| Compound | Theory | Result |
|---|---|---|
| monolayer Bi2Se3 on 1T-TaSe2 | r2SCAN+rVV10 | unrelaxed work of separation 0.267 J/m²; spacing 3.284 Å; work function of the contact 4.843 eV |
| single-layer InSe on a Ti$_3$C$_2$Cl$_2$ electrode | r2SCAN+rVV10 | unrelaxed work of separation 0.217 J/m²; spacing 3.419 Å; work function of the contact 4.551 eV; change of vacuum level on adding the sheet 0.068 eV |